Calculated properties

| formula | space group | method | remark | result |
|---|---|---|---|---|
| ordered CdSe<sub>0.5</sub>S<sub>0.25</sub>Te<sub>0.25</sub> | Pm | TM | - | unit cell volume 231.9 Å³; number of atoms in the cell 8 |
| Hg<sub>2</sub>Te | P3m1 | r²SCAN+rVV10 | - | unit cell volume 493.6 Å³; number of formula units Z 5 |
| BeZn<sub>3</sub>S<sub>4</sub> | I-42m | r²SCAN+rVV10 | - | unit cell volume 287.4 Å³; number of formula units Z 2 |
| AgCsH<sub>2</sub>I<sub>4</sub> | I422 | TPSSh | - | unit cell volume 567.2 Å³; number of formula units Z 2 |
| CuAl3 | I4/mmm | PET-OMAD-S (machine-learned potential) | - | unit cell volume (Z = 2) 118.0 Å³; volume per atom 14.76 Å³ |
| Ag<sub>2</sub>TeI<sub>6</sub> | R-3 | HSE06+D3 | - | unit cell volume (hexagonal axes, Z = 3) 991.2 Å³; volume per atom 36.71 Å³ |
| Ag<sub>5</sub>CuAs<sub>2</sub>S<sub>8</sub> | C2 | GGA-PBEsol | - | unit cell volume 674.3 Å³; number of formula units Z 2 |
| AlVO4 | Fd-3m | AM05 | - | unit cell volume (48 atoms) 529.9 Å³; volume per atom 11.04 Å³ |
| BiCo<sub>4</sub>Zr<sub>4</sub>Sb<sub>3</sub> | P-43m | PET-OMat-S (machine-learned potential) | - | unit cell volume (Z = 1) 230.1 Å³; volume per atom 19.18 Å³ |
| Cd<sub>12</sub>Hg<sub>5</sub>GeSe<sub>6</sub>S<sub>12</sub> | Cm | r²SCAN+rVV10 | - | unit cell volume (72 atoms) 1874 Å³ |
| copper(II) fluoride | Cmce | optB88-vdW | not the ground state; doubtful | unit cell volume (12 atoms) 141.5 Å³ |
| GaSc<sub>4</sub>GeC<sub>2</sub> | P-6m2 | GGA-PBEsol | - | unit cell volume (8 atoms) 132.2 Å³ |